PbScPuO6 [P-31c]
functional: DFT (r2SCAN)
net moment: 0.00 μB/formula unit

Bi7RuO8(NO3)8 [P2]
functional: r²SCAN+rVV10
net moment: 5.00 μB/formula unit

TaMnB4 [R3m]
functional: DFT-PBE
remark: another spin order may be lower
net moment: 1.37 μB/formula unit

Sc4SbTe3 [Pm-3m]
functional: r²SCAN+rVV10
net moment: 0.00 μB/formula unit

Ni5Au [P4/mmm]
functional: WC
remark: another spin order may be lower
net moment: 2.79 μB/formula unit

Ni3TiTe5 [P21/m]
functional: r²SCAN+rVV10
remark: the magnetic order is undecided
net moment: 0.4 μB/formula unit

BaSi6N8 [Imm2]
functional: r²SCAN+rVV10
net moment: 0.00 μB/formula unit

Sc15N17 [P4/mmm]
functional: r²SCAN+rVV10
net moment: 0.00 μB/formula unit

LiCrSe2 [P63mc]
functional: DFT (r2SCAN)
net moment: 3.0 μB/formula unit

elpasolite K2NaVF6
functional: DFT (r2SCAN)
remark: the magnetic order is undecided
net moment: 2.0 μB/formula unit

Nb2FeAl3 [R-3m]
functional: DFT (r2SCAN)
net moment: 2.61 μB/formula unit

GaI [Cmcm]
functional: r²SCAN+rVV10
net moment: 0.00 μB/formula unit

BaMg3Ag2 [Cmcm]
functional: DFT (r2SCAN)
net moment: 0.00 μB/formula unit

HfTi2NbO8 [Imm2]
functional: DFT-PBEsol
remark: another spin order may be lower
net moment: 0.58 μB/formula unit

SnO2 [Pbca]
functional: HSEsol
net moment: 0.00 μB/formula unit

Cs2CuCdBr6 [I4/mmm]
functional: r²SCAN+rVV10
net moment: 0.00 μB/formula unit

orthorhombic Co3V2O8
functional: r²SCAN+U+rVV10
net moment: 9.00 μB/formula unit

Hf3Sn [Pm-3m]
functional: DFT (r2SCAN)
net moment: 0.00 μB/formula unit

LiGaGe2P4 [I-42m]
functional: r²SCAN+rVV10
net moment: 0.00 μB/formula unit

RbRu3O6 [Cmcm]
functional: r²SCAN+rVV10
net moment: 5.0 μB/formula unit

CrPt4CoP [P4/mmm]
functional: BEEF-vdW
remark: another spin order may be lower
net moment: 4.68 μB/formula unit

NdTm4OsTe4 [Cm]
functional: r²SCAN+rVV10
remark: 4f moments left out; the magnetic order is undecided
net moment: 0.86 μB/formula unit

ZrTi7Nb8Sb8O48 [P1]
functional: r²SCANh
net moment: 0.00 μB/formula unit

ReTe2 [P-3m1]
functional: rev-vdW-DF2
remark: another spin order may be lower
net moment: 1.03 μB/formula unit